Computed values

C19H13N5O2 (Cc) by r2SCAN+rVV10 → ΔE_hull 250 meV/atom, cohesive energy of the solid 5.34 eV per atom, mass density 1.44 g/cm³
EuAg2SnSe4 (I222) by r2SCAN+rVV10 → ΔE_hull 43 meV/atom, cohesive energy of the solid 3.65 eV per atom, mass density 6.42 g/cm³, formation energy with SOC -0.771 eV per atom
Li2InBr3 (P-4m2) by r2SCAN+rVV10 → ΔE_hull 44 meV/atom, cohesive energy of the solid 3.08 eV per atom, mass density 3.85 g/cm³
Sb3SI4Cl3 (P3m1) by r2SCAN+rVV10 → ΔE_hull 68 meV/atom, cohesive energy of the solid 2.50 eV per atom, mass density 4.30 g/cm³, formation energy with SOC -0.555 eV per atom
Rb2PtH4 (P42/mnm) by DFT (r2SCAN) → ΔE_hull 0.0 meV/atom, cohesive energy of the solid 2.84 eV per atom, mass density 4.24 g/cm³, formation energy with SOC -0.471 eV per atom
barium hafnium sulfide (Pm-3m) by r2SCAN+rVV10 → ΔE_hull 29 meV/atom, cohesive energy of the solid 5.76 eV per atom, mass density 5.55 g/cm³, formation energy with SOC -2.133 eV per atom
BaCaS2 (R-3m) by r2SCAN+rVV10 → ΔE_hull 50 meV/atom, cohesive energy of the solid 5.07 eV per atom, mass density 3.65 g/cm³
CoTeBr (R3m) by r2SCAN+rVV10 → ΔE_hull 114 meV/atom, cohesive energy of the solid 3.29 eV per atom, mass density 6.32 g/cm³, formation energy with SOC -0.291 eV per atom
TlPb2Cl5 (P21/c) by r2SCAN+rVV10 → ΔE_hull 0.0 meV/atom, cohesive energy of the solid 3.31 eV per atom, mass density 6.09 g/cm³, formation energy with SOC -1.313 eV per atom
HgCd(CO3)2 (C2/c) by DFT (r2SCAN) → ΔE_hull 26 meV/atom, cohesive energy of the solid 4.62 eV per atom, mass density 5.93 g/cm³, formation energy with SOC -1.233 eV per atom
Sr2Pb(OH)8 (P21/c) by DFT (r2SCAN) → ΔE_hull 0.0 meV/atom, cohesive energy of the solid 4.07 eV per atom, mass density 4.47 g/cm³, formation energy with SOC -1.541 eV per atom
Fr2TaSCl5 (I4mm) by r2SCAN+rVV10 → ΔE_hull 0.0 meV/atom, mass density 4.96 g/cm³, formation energy with SOC -1.940 eV per atom
Na2NpGeO6 (P42/m) by DFT (r2SCAN) → ΔE_hull 0.0 meV/atom, cohesive energy of the solid 5.19 eV per atom, mass density 5.44 g/cm³, formation energy with SOC -2.467 eV per atom
Rb2Ba(SeO3)2 (R-3m) by r2SCAN+rVV10 → ΔE_hull 94 meV/atom, cohesive energy of the solid 4.15 eV per atom, mass density 3.17 g/cm³
K2PtS2 (Immm) by DFT (r2SCAN) → ΔE_hull 0.0 meV/atom, cohesive energy of the solid 3.78 eV per atom, mass density 4.64 g/cm³, formation energy with SOC -1.111 eV per atom
Na2LiAgSe2 (Ibam) by DFT (r2SCAN) → ΔE_hull 0.0 meV/atom, cohesive energy of the solid 3.00 eV per atom, mass density 4.23 g/cm³
WMoO6 (P21/c) by DFT (r2SCAN) → ΔE_hull 75 meV/atom, cohesive energy of the solid 5.95 eV per atom, mass density 6.06 g/cm³, formation energy with SOC -2.109 eV per atom
BaLuAgSe3 (Cmcm) by r2SCAN+rVV10 → ΔE_hull 0.0 meV/atom, cohesive energy of the solid 4.77 eV per atom, mass density 6.99 g/cm³
monoclinic Gd2WO6 by DFT (r2SCAN) → ΔE_hull 0.0 meV/atom, cohesive energy of the solid 6.92 eV per atom, mass density 8.32 g/cm³, formation energy with SOC -3.238 eV per atom; vs experimental value: formation enthalpy -2824 kJ/mol
Na4Y3CrS8 (R-3m) by DFT (r2SCAN) → ΔE_hull 49 meV/atom, cohesive energy of the solid 4.61 eV per atom, mass density 3.22 g/cm³
Ra2La3Cu2AmO10 (Amm2) by r2SCAN+U → ΔE_hull 54 meV/atom, mass density 8.41 g/cm³, formation energy with SOC -2.855 eV per atom
K3Ce3HfSe8 (R-3m) by r2SCAN+rVV10 → ΔE_hull 25 meV/atom, cohesive energy of the solid 4.85 eV per atom, mass density 4.68 g/cm³, formation energy with SOC -1.904 eV per atom
CsCeCo2Br8 (R-3) by r2SCAN+U+rVV10 → ΔE_hull 64 meV/atom, mass density 4.33 g/cm³
alpha-zirconium(IV) molybdate by r2SCAN+rVV10 → ΔE_hull 29 meV/atom, cohesive energy of the solid 6.24 eV per atom, mass density 4.05 g/cm³; vs experimental value: ZrMo2O8 (monoclinic, C2/c): density 4.771 g/cm³ (powder, X-ray density, X-ray diffraction)